DFT-HSE06 run on 2H-MoS2 (P63/mmc), C on S's site next to interstitial H finished: pair binding energy (energy released on pairing) for Fermi level at the valence band maximum = 2.03 eV, pair binding energy (energy released on pairing) for Fermi level in the middle of the gap = 3.38 eV, pair binding energy (energy released on pairing) for Fermi level at the conduction band minimum = 3.34 eV, pair binding energy (energy released on pairing) for neutral defects = 2.98 eV
DFT-r2SCAN run on orthorhombic Pt4LaSi (Cmcm, no. 63) finished: mean imaginary part of the interband dielectric function from 800 to 2500 nm = 40
DFT-PBEsol run on zinc-blende indium(III) antimonide (F-43m, no. 216), Mo_In defect, 1 out of 16 finished: net spin magnetization integrated over the cell = 1.074 μB, largest local magnetic moment (spin contribution) = 0.636 μB
HSE06+SOC run on rhombohedral BiLaSr2O6 (R-3, no. 148), holes finished: absolute Seebeck coefficient S(T = 600 K) at doping level N = 1e+18 cm⁻³ = 796 μV/K, absolute Seebeck coefficient S(T = 600 K) at doping level N = 1e+19 cm⁻³ = 598 μV/K, absolute Seebeck coefficient S(T = 600 K) at doping level N = 1e+20 cm⁻³ = 400 μV/K, absolute Seebeck coefficient S(T = 600 K) at doping level N = 1e+21 cm⁻³ = 210 μV/K